First-principles data

According to PBEsol, SnCdPb2Se4 (space group R3m) has a unit cell volume (hexagonal axes) of 631.0 Å³ and a number of atoms in the cell of 24. According to r2SCAN+rVV10, Rh4AcRbAs4 (space group P4/mmm) has a volume of the conventional unit cell (10 atoms) of 210.8 Å³ and a volume per atom of 21.08 Å³. At the PET-OMat-S (machine-learned potential) level, NiPt5GeSi2 (space group I-4m2) shows a conventional cell volume (18 atoms) of 283.5 Å³ and a volume per atom of 15.75 Å³. At the PBEsol level, MgCdS2 (space group P4/mmm) shows a volume of the unit cell (4 atoms) of 74.66 Å³. At the PBEsol level, NbTi3Si2 (space group Fmm2) shows a cell volume V of 367.8 Å³ and a number of formula units Z of 4. According to r2SCAN, CuAuCs2SeS (space group P1) has a unit cell volume (Z = 1) of 222.0 Å³. At the r2SCAN level, LaPdGa (space group Pnma) shows a volume of the conventional unit cell of 260.6 Å³ and a number of atoms in the cell of 12. At the rSCAN level, SnGeSSe (space group R3m) shows a unit cell volume (hexagonal axes) of 294.4 Å³ and a number of atoms in the cell of 12. According to r2SCAN, Hf2Sc6KN9 (space group P-3m1) has a cell volume (Z = 1) of 219.2 Å³ and a volume per atom of 12.18 Å³. According to r2SCAN, SmFe4P12 (space group Im-3) has a cell volume V (34 atoms) of 469.9 Å³. According to r2SCAN+rVV10, Rb2SiH6 (space group Fm-3m) has a conventional cell volume (36 atoms) of 518.4 Å³. According to r2SCAN, Al3YF12 (space group Im-3m) has a unit cell volume (Z = 2) of 441.6 Å³. At the TM level, MnP (manganese monophosphide) (space group Cmcm) (remark: doubtful: the cell isn't fully relaxed) shows a unit-cell volume of 89.15 Å³, a number of formula units Z of 4 and a volume per atom of 11.14 Å³. According to r2SCAN, Fe2Ni8Si (space group C2/m) has a unit cell volume of 236.5 Å³ and a number of atoms in the cell of 22. According to r2SCAN, Fe3MnN4 (space group Fmm2) has a unit cell volume (Z = 4) of 299.6 Å³. According to revTPSS, Sc2ZnS4 (space group Fd-3m) has a volume of the unit cell (Z = 8) of 1158 Å³. At the PET-MAD-S 1.6 (machine-learned potential) level, Au4Se4IBr3 (space group P1) shows a conventional cell volume of 362.4 Å³ and a number of formula units Z of 1. At the r2SCAN level, Zn4KAs2P (space group P4/mmm) shows a cell volume (Z = 1) of 168.3 Å³ and a volume per atom of 21.04 Å³. According to PET-OMat-S (machine-learned potential), Au6Pd3Mn2 (space group C2/m) has a unit-cell volume of 364.9 Å³ and a number of formula units Z of 2. At the PBEsol level, CaNiN (calcium nickel nitride) (space group P4_2/mmc) shows a cell volume V of 85.93 Å³ and a number of atoms in the cell of 6. According to PBEsol, ZrAl2SrO6 (space group P4/mmm) has a volume of the unit cell of 99.86 Å³ and a number of atoms in the cell of 10. According to r2SCAN, Rh3HfLa2As4 (space group P-4m2) has a volume of the conventional unit cell of 196.6 Å³ and a number of atoms in the cell of 10. According to r2SCAN+rVV10, SnSb2Te4 (space group R-3m) has a unit cell volume (hexagonal axes) of 682.7 Å³, a number of formula units Z of 3 and a volume per atom of 32.51 Å³. According to r2SCAN, L12 Rh3V has a volume of the conventional unit cell of 53.74 Å³ and a number of formula units Z of 1. At the SevenNet-0 (machine-learned potential) level, Ta5HfN6 (space group C2/m) shows a unit-cell volume (24 atoms) of 264.4 Å³. At the GFN1-xTB (tight binding) level, Al6P3As2Sb (space group P3m1) shows a cell volume (12 atoms) of 264.2 Å³. According to rMS-RPBEl, AuPdSb4 (space group P4/mmm) has a conventional cell volume of 149.1 Å³, a number of atoms in the cell of 6 and a volume per atom of 24.85 Å³. According to r2SCAN+D4, perovskite calcium metastannate has a unit-cell volume (Z = 4) of 245.8 Å³. According to r2SCAN+rVV10, C8H16N2O8S2 (space group P21/c) has a unit cell volume (Z = 2) of 667.4 Å³ and a volume per atom of 9.270 Å³. At the PBEsol level, antiperovskite tetramanganese nitride (remark: doubtful) shows a volume of the unit cell of 50.10 Å³, a number of formula units Z of 1 and a volume per atom of 10.02 Å³. At the OFR2 level, La2SbSe (space group R-3m) shows a unit-cell volume (hexagonal axes, Z = 3) of 367.7 Å³ and a volume per atom of 30.64 Å³. At the PET-OMat-S (machine-learned potential) level, VZn2Ga (space group P4/mmm) shows a cell volume of 56.84 Å³ and a number of atoms in the cell of 4.